Computed values

Formula & Space group & Theory & Unscreened plasma energy of free electrons [eV] & Least unscreened plasma energy over polarisations [eV] & Lowest plasmon [eV] & Sunlight absorbed by an opaque piece [%] & Daylight through a 10 nm film [%] & Width of hyperbolic range [eV] \\
\hline
ZrTaSe4 & C2/m & r²SCAN+rVV10 & 3.43 & 1.14 & 19.85 & 61 & 49 & 0.46 \\